Computed values

Within MACE-MPA-0 (machine-learned potential), Co6Pd in #12 is found to have a unit cell volume of 163.3 Å³ and a number of formula units Z of 2.

NiRuCl6 in #5 was studied in DFT-LDA, where its unit cell volume equals 316.4 Å³, its number of atoms in the cell equals 16 and its volume per atom equals 19.77 Å³.